{"compound": "CuInSiS4", "space_group": "No. 82", "method": "r2SCAN", "modulus of elasticity in shear [GPa]": 24, "tensile modulus [GPa]": 61}
{"compound": "Pd6Ge2Si", "space_group": "No. 189", "method": "r2SCAN", "orbital-resolved DOS at EF for Pd 4d (eV⁻¹ per Pd atom)": 0.13, "orbital-resolved DOS at EF for Ge 4s (eV⁻¹ per Ge atom)": 0.059, "orbital-resolved DOS at EF for Ge 4p (eV⁻¹ per Ge atom)": 0.27, "orbital-resolved DOS at EF for Si 3p (eV⁻¹ per Si atom)": 0.24}
{"compound": "Cs2PbFeCl6", "space_group": "Immm", "method": "r2SCAN+U+rVV10", "energy above the convex hull [meV/atom]": 15, "crystallographic density Dx [g/cm³]": 4.13, "formation energy with SOC [eV per atom]": -1.705}
{"compound": "Bi2O2Se (bismuth oxyselenide)", "space_group": "No. 15", "method": "r2SCAN+rVV10", "abs(CQ) for O [MHz]": 3.60, "highest pure quadrupole resonance frequency of oxygen [MHz]": 1.06, "EFG tensor eigenvalue Vzz for Se [×10²¹ V/m²]": -8.06, "electric field gradient asymmetry η at the selenium nucleus": 0.25}
{"compound": "SbAsSe3", "space_group": "No. 62", "system": "Co dopant on an As site, optimal growth conditions for forming the defect", "method": "r2SCAN+rVV10 with HSE06 band edges", "remark": "further charges may be stable", "formation energy ΔEf with the Fermi level at the center of the bandgap [eV]": 0.44}
{"compound": "Ba2Pd2Zn", "space_group": "No. 15", "method": "r2SCAN", "abs(CQ) for Pd [MHz]": 183, "highest pure quadrupole resonance frequency of palladium [MHz]": 49.5, "EFG tensor eigenvalue Vzz for Zn [×10²¹ V/m²]": -5.27, "electric field gradient asymmetry η at the zinc nucleus": 0.15, "abs(CQ) for Zn [MHz]": 15.5, "highest pure quadrupole resonance frequency of zinc [MHz]": 4.64}
{"compound": "CrNiAs", "space_group": "No. 189", "method": "r2SCAN", "color coordinate L*": 74, "CIELAB a*": 1, "b* (CIELAB color)": 6, "metric chroma C*ab": 6}
{"compound": "BaNi2Zn3", "space_group": "No. 63", "method": "r2SCAN", "second-order elastic constant C44 [GPa]": 48.7, "second-order elastic constant C55 [GPa]": 27.5, "second-order elastic constant C66 [GPa]": 8.7}
{"compound": "La3Ir7Zn2", "space_group": "No. 166", "method": "r2SCAN", "bulk elastic modulus [GPa]": 183}
{"compound": "ordered In0.25Al0.75As0.25Sb0.75", "space_group": "No. 160", "method": "SevenNet-0 (machine-learned potential)", "ΔHf [eV per atom]": -0.2}
{"compound": "Hf2Te2SeS7", "space_group": "P1", "method": "r2SCAN+D3(BJ)", "mean atomic volume [Å³/atom]": 24}
{"compound": "Sr4Pt3Si", "space_group": "No. 25", "method": "r2SCAN", "orbital-resolved DOS at EF for Sr 4d (eV⁻¹ per Sr atom)": 0.29, "orbital-resolved DOS at EF for Pt 5d (eV⁻¹ per Pt atom)": 0.16, "orbital-resolved DOS at EF for Si 3p (eV⁻¹ per Si atom)": 0.80}